{"compound": "monoclinic ZnUO4", "space_group": "P2/c, No. 13", "method": "r²SCAN", "net magnetic moment [μB/atom]": 0.00}
{"compound": "rhombohedral Li2Sn2Se3", "space_group": "R-3m, No. 166", "method": "r2SCAN+rVV10", "formation energy [eV/atom]": -0.82}
{"compound": "body-centered cubic molybdenum(110)/cubic aluminum arsenide (110) interface", "method": "r2SCAN+rVV10", "shortest distance across [Å]": 2.52, "interface dipole [eV]": 0.0902}
{"compound": "monoclinic IrSi3P3", "space_group": "P21, No. 4", "method": "r²SCAN", "distance to the next valence band [eV]": 0.00}
{"compound": "monoclinic Fr2MnBr4", "space_group": "P21/m, No. 11", "method": "r2SCAN+U+rVV10", "distance to the next valence band of its spin [eV]": 0.01}
{"compound": "BaTiTe3", "space_group": "P63/mmc", "method": "r2SCAN+rVV10", "states at the Fermi level per eV per atom of its element (Ba 5d)": 0.10, "states at the Fermi level per eV per atom of its element (Ti 3d)": 0.27, "states at the Fermi level per eV per atom of its element (Te 5s)": 0.003, "states at the Fermi level per eV per atom of its element (Te 5p)": 0.53}
{"compound": "orthorhombic Li4Ba3Sb4", "space_group": "Immm, No. 71", "method": "r2SCAN+SOC", "remark": "The undoped crystal's own electrons and holes change the coefficient by 10 μV/K or more up to 10²⁰ per cm³ at 300 K, up to 10²⁰ at 600 K and up to 10²⁰ at 900 K, and the second set's often at heavier doping and lower temperature too. Those values, of which some even have their sign reversed, hang on the overlap, and on giving electrons and holes the same relaxation time. r2SCAN can close a real gap. HSE06 gives these bands a gap of 0.02 eV", "undoped conductivity over relaxation time (c, 300 K) [×10¹⁸ per Ω m s]": 1.6, "undoped conductivity over relaxation time (c, 600 K) [×10¹⁸ per Ω m s]": 2.6, "undoped conductivity over relaxation time (c, 900 K) [×10¹⁸ per Ω m s]": 3.4}
{"compound": "cubic Mg6GeO8", "space_group": "Fm-3m, No. 225", "system": "point defect Cl_O, 24e site at (0.23, 0, 0), most favorable growth conditions for the defect", "method": "r2SCAN with HSE06 band edges", "remark": "further charges may be stable", "formation energy with Fermi level at valence band top (charge +1) [eV]": -1.27, "formation energy with Fermi level at valence band top (charge 0) [eV]": 3.83, "formation energy with Fermi level at valence band top (charge -1) [eV]": 8.94}